DFT results

Within r2SCAN+rVV10, SbOF3 in P-1 (at 300 K) is found to have a median heat-carrier MFP of 19 nm, a median speed of heat-carrying phonons of 1.8 km/s and a median lifetime of the phonons responsible for heat conduction of 10 ps.

Eu on the Sc site in orthorhombic perovskite ScAlO<sub>3</sub> was studied in HSE06 hybrid DFT, where its (0/-1) CTL above the VBM equals 4.65 eV and its (0/-1) CTL below the CBM equals 1.92 eV.